Calculated properties

crystal, space group, theory, result
Tl2In2V2O7, "P-3m1, trigonal", r²SCAN+rVV10, formation enthalpy -1.8 eV/atom
Ba2HgO2I2, "C2/m, monoclinic", LDA, total magnetic moment per atom 0.0 μ_B/atom